First-principles data

tetragonal SnZn₃Rh₄ (P4/mmm) was studied in r2SCAN, where its elastic stiffness C11 equals 324 GPa, its elastic stiffness C12 equals 107 GPa, its elastic stiffness C13 equals 151 GPa, its elastic stiffness C33 equals 285 GPa, its elastic stiffness C44 equals 106 GPa and its elastic stiffness C66 equals 62.1 GPa.
Within r2SCAN+U+rVV10, monoclinic K₃MoCl₆ (potassium hexachloromolybdate(III)) (P2₁/c) is found to have a bulk modulus divided by modulus of rigidity of 2.11, a longitudinal wave velocity of 3.73 km/s, a transverse speed of sound of 2.01 km/s, an average elastic wave velocity vm of 2.24 km/s, a Debye temperature (ΘD) of 223 K and a κph,min of 0.48 W/(m K).
Within r2SCAN+U, trigonal Mn₃B₇O₁₃F boracite is found to have a mean onsite force constant of the manganese atoms of 145 N/m, a mean onsite force constant of the boron atoms of 546 N/m, a mean onsite force constant of the oxygen atoms of 422 N/m and a mean onsite force constant of the fluorine atoms of 72 N/m.
monoclinic ordered Sr₀.₅Ca₀.₅O₂ (C2) was studied in r2SCAN (remark: signs depend on the cell's orientation), where its piezoelectric coefficient d34 equals -0.2 pC/N and its piezoelectric coefficient d36 equals -1.0 pC/N.